Computed values

According to EV93, InMn2Rh3 in P4/mmm (+1.6% uniaxial strain along [001]) has a DOS within ~0.2 eV of E_F of 0.650 states/eV per atom, a spin polarization P close to the Fermi level of 72.12 % and a highest spin moment of any atom of 3.535 μ_B.

According to r²SCAN+rVV10, rhombohedral Ba2AuZn in R3m has a relaxation strain of the exfoliated layer of 0.4 %, a bulk interlayer spacing of 8.33 Å and a d_min (interlayer, atom to atom) of 4.93 Å.